Calculations on SrHfF6 [R-3m] with DFT-PBEsol yield a wavenumber of the lowest-lying optical phonon at the Brillouin zone centre (negative if imaginary) of -55.92 cm-1, a ⟨ε∞⟩ of 2.430, a direction-averaged n(0) of 1.559 and a linear birefringence (e-ray index minus o-ray index) of 0.027. With HISS, we obtain for CrC2 [P6/mmm] (on the lattice of CrB2) (remark: doubtful) a wavenumber of the lowest-lying optical phonon at the Brillouin zone centre (negative if imaginary) of -610.5 cm-1. With r2SCAN+D3(BJ), we obtain for BaMg2O3 [Immm] (at 4 GPa) a wavenumber of the lowest-lying optical phonon at the Brillouin zone centre (negative if imaginary) of 125.3 cm-1, a ⟨ε∞⟩ of 3.551 and a direction-averaged n(0) of 1.884. With DFT-PBEsol, we obtain for Ti5NbC2N4 [Amm2] a wavenumber of the lowest-lying optical phonon at the Brillouin zone centre (negative if imaginary) of 142.5 cm-1.